According to r2SCAN meta-GGA, CaGe4O9 in No. 5 has a vibrational free energy (50 K) of 77 meV/atom, a vibrational free energy (100 K) of 76 meV/atom, a vibrational free energy (200 K) of 68 meV/atom, a vibrational free energy (298 K) of 53 meV/atom, a vibrational free energy (600 K) of -26 meV/atom and a vibrational free energy (1000 K) of -185 meV/atom. At the r2SCAN+U level, Cr(BF4)F in No. 15 shows a vibrational free energy (50 K) of 74 meV/atom, a vibrational free energy (100 K) of 71 meV/atom, a vibrational free energy (200 K) of 57 meV/atom, a vibrational free energy (298 K) of 36 meV/atom, a vibrational free energy (600 K) of -63 meV/atom and a vibrational free energy (1000 K) of -247 meV/atom. According to r2SCAN meta-GGA, Mn2VSe4 in No. 12 has a vibrational free energy (50 K) of 27 meV/atom, a vibrational free energy (100 K) of 23 meV/atom, a vibrational free energy (200 K) of 2 meV/atom, a vibrational free energy (298 K) of -30 meV/atom, a vibrational free energy (600 K) of -172 meV/atom and a vibrational free energy (1000 K) of -420 meV/atom. According to r2SCAN meta-GGA, Gd2Hf2O5S2 in I4/mmm has a vibrational free energy (50 K) of 53 meV/atom, a vibrational free energy (100 K) of 51 meV/atom, a vibrational free energy (200 K) of 38 meV/atom, a vibrational free energy (298 K) of 16 meV/atom, a vibrational free energy (600 K) of -88 meV/atom and a vibrational free energy (1000 K) of -284 meV/atom. According to r2SCAN meta-GGA, LiNdP4N8 in Pnma has a vibrational free energy (50 K) of 108 meV/atom, a vibrational free energy (100 K) of 107 meV/atom, a vibrational free energy (200 K) of 103 meV/atom, a vibrational free energy (298 K) of 93 meV/atom, a vibrational free energy (600 K) of 36 meV/atom and a vibrational free energy (1000 K) of -88 meV/atom. At the r2SCAN+rVV10 level, KHo2CuSe4 in No. 63 shows a vibrational free energy (50 K) of 23 meV/atom, a vibrational free energy (100 K) of 17 meV/atom, a vibrational free energy (200 K) of -7 meV/atom, a vibrational free energy (298 K) of -43 meV/atom, a vibrational free energy (600 K) of -196 meV/atom and a vibrational free energy (1000 K) of -460 meV/atom. According to r2SCAN meta-GGA, Ba2SrSc2O6 in No. 139 has a vibrational free energy (50 K) of 51 meV/atom, a vibrational free energy (100 K) of 49 meV/atom, a vibrational free energy (200 K) of 36 meV/atom, a vibrational free energy (298 K) of 14 meV/atom, a vibrational free energy (600 K) of -90 meV/atom and a vibrational free energy (1000 K) of -287 meV/atom. At the r2SCAN meta-GGA level, NdSeF in P4/nmm shows a vibrational free energy (50 K) of 32 meV/atom, a vibrational free energy (100 K) of 28 meV/atom, a vibrational free energy (200 K) of 10 meV/atom, a vibrational free energy (298 K) of -18 meV/atom, a vibrational free energy (600 K) of -150 meV/atom and a vibrational free energy (1000 K) of -383 meV/atom. According to r2SCAN+U, Sr2FeO3 in No. 71 has a vibrational free energy (50 K) of 47 meV/atom, a vibrational free energy (100 K) of 45 meV/atom, a vibrational free energy (200 K) of 33 meV/atom, a vibrational free energy (298 K) of 12 meV/atom, a vibrational free energy (600 K) of -94 meV/atom and a vibrational free energy (1000 K) of -292 meV/atom. At the r2SCAN+rVV10 level, Mg3Ga2Se6 in R3 shows a vibrational free energy (50 K) of 32 meV/atom, a vibrational free energy (100 K) of 28 meV/atom, a vibrational free energy (200 K) of 8 meV/atom, a vibrational free energy (298 K) of -23 meV/atom, a vibrational free energy (600 K) of -160 meV/atom and a vibrational free energy (1000 K) of -400 meV/atom. At the r2SCAN+rVV10 level, alpha-iodic acid shows a vibrational free energy (50 K) of 111 meV/atom, a vibrational free energy (100 K) of 109 meV/atom, a vibrational free energy (200 K) of 99 meV/atom, a vibrational free energy (298 K) of 83 meV/atom and a vibrational free energy (1000 K) of -157 meV/atom. According to r2SCAN+rVV10, ordered Ba0.8Ca0.2Te in No. 166 has a vibrational free energy (50 K) of 15 meV/atom, a vibrational free energy (100 K) of 7 meV/atom, a vibrational free energy (200 K) of -25 meV/atom, a vibrational free energy (298 K) of -69 meV/atom, a vibrational free energy (600 K) of -249 meV/atom and a vibrational free energy (1000 K) of -547 meV/atom. According to r2SCAN+rVV10, Rb3FeS3 in No. 14 has a vibrational free energy (50 K) of 26 meV/atom, a vibrational free energy (100 K) of 19 meV/atom, a vibrational free energy (200 K) of -6 meV/atom, a vibrational free energy (298 K) of -43 meV/atom, a vibrational free energy (600 K) of -199 meV/atom and a vibrational free energy (1000 K) of -464 meV/atom. At the r2SCAN meta-GGA level, MgRuO4 in P2/c shows a vibrational free energy (50 K) of 73 meV/atom, a vibrational free energy (100 K) of 72 meV/atom, a vibrational free energy (200 K) of 66 meV/atom, a vibrational free energy (298 K) of 53 meV/atom, a vibrational free energy (600 K) of -23 meV/atom and a vibrational free energy (1000 K) of -178 meV/atom. According to r2SCAN+U, Sr3Fe3NbSi2O14 in No. 150 has a vibrational free energy (50 K) of 71 meV/atom, a vibrational free energy (100 K) of 69 meV/atom, a vibrational free energy (200 K) of 59 meV/atom, a vibrational free energy (298 K) of 41 meV/atom, a vibrational free energy (600 K) of -48 meV/atom and a vibrational free energy (1000 K) of -220 meV/atom. According to r2SCAN meta-GGA, AlSiO3 in No. 162 has a vibrational free energy (50 K) of 97 meV/atom, a vibrational free energy (100 K) of 96 meV/atom, a vibrational free energy (200 K) of 93 meV/atom, a vibrational free energy (298 K) of 85 meV/atom, a vibrational free energy (600 K) of 30 meV/atom and a vibrational free energy (1000 K) of -95 meV/atom. According to r2SCAN meta-GGA, ordered W0.75Mo0.25 in No. 225 has a vibrational free energy (50 K) of 32 meV/atom, a vibrational free energy (100 K) of 29 meV/atom, a vibrational free energy (200 K) of 13 meV/atom, a vibrational free energy (298 K) of -14 meV/atom, a vibrational free energy (600 K) of -141 meV/atom and a vibrational free energy (1000 K) of -368 meV/atom. According to r2SCAN meta-GGA, chalcopyrite cadmium germanium phosphide in No. 122 has a vibrational free energy (50 K) of 41 meV/atom, a vibrational free energy (100 K) of 37 meV/atom, a vibrational free energy (200 K) of 20 meV/atom, a vibrational free energy (298 K) of -6 meV/atom, a vibrational free energy (600 K) of -128 meV/atom and a vibrational free energy (1000 K) of -347 meV/atom. At the r2SCAN meta-GGA level, Tb2Te4O11 in No. 15 shows a vibrational free energy (50 K) of 61 meV/atom, a vibrational free energy (100 K) of 58 meV/atom, a vibrational free energy (200 K) of 46 meV/atom, a vibrational free energy (298 K) of 26 meV/atom, a vibrational free energy (600 K) of -72 meV/atom and a vibrational free energy (1000 K) of -259 meV/atom. According to r2SCAN meta-GGA, CaCuIn2 in No. 63 has a vibrational free energy (50 K) of 22 meV/atom, a vibrational free energy (100 K) of 16 meV/atom, a vibrational free energy (200 K) of -9 meV/atom, a vibrational free energy (298 K) of -45 meV/atom, a vibrational free energy (600 K) of -201 meV/atom and a vibrational free energy (1000 K) of -469 meV/atom. At the r2SCAN meta-GGA level, calcium copper arsenate hydroxide (CaCu(AsO4)(OH)) in No. 19 shows a vibrational free energy (50 K) of 96 meV/atom, a vibrational free energy (100 K) of 95 meV/atom, a vibrational free energy (200 K) of 86 meV/atom, a vibrational free energy (298 K) of 71 meV/atom, a vibrational free energy (600 K) of -8 meV/atom and a vibrational free energy (1000 K) of -165 meV/atom. At the r2SCAN+U level, Y2CrVO8 in No. 22 shows a vibrational free energy (50 K) of 72 meV/atom, a vibrational free energy (100 K) of 70 meV/atom, a vibrational free energy (200 K) of 61 meV/atom, a vibrational free energy (298 K) of 45 meV/atom, a vibrational free energy (600 K) of -40 meV/atom and a vibrational free energy (1000 K) of -208 meV/atom. At the r2SCAN meta-GGA level, BaSrCuO3 in No. 12 shows a vibrational free energy (50 K) of 45 meV/atom, a vibrational free energy (100 K) of 43 meV/atom, a vibrational free energy (200 K) of 30 meV/atom, a vibrational free energy (298 K) of 7 meV/atom, a vibrational free energy (600 K) of -103 meV/atom and a vibrational free energy (1000 K) of -307 meV/atom. At the r2SCAN meta-GGA level, CaZn2Si2O7·H2O in No. 41 shows a vibrational free energy (50 K) of 111 meV/atom, a vibrational free energy (100 K) of 110 meV/atom, a vibrational free energy (200 K) of 103 meV/atom, a vibrational free energy (298 K) of 89 meV/atom, a vibrational free energy (600 K) of 16 meV/atom and a vibrational free energy (1000 K) of -131 meV/atom.